Computed values

## As1 Br1 Hg3 S4 in P63mc, Cu_Hg center, 1 out of 12
r²SCAN results
substitutional energy: 0.6 eV

## La1 P2 Sb1 in Cm, Sr_La center, 1 out of 9
GGA-PBEsol results
substitutional energy: 1.5 eV

## Ca3 O1 Si1 in Imma, As_O center, 1 out of 6
GGA-PBEsol results
substitutional energy: 6.6 eV

## La4 O12 Ti3 in R-3, Hf_Ti center (site 2 of 2), 1 out of 6
HSE results
remark: doubtful: it includes the strain energy of another functional's geometry
substitutional energy: -0.8 eV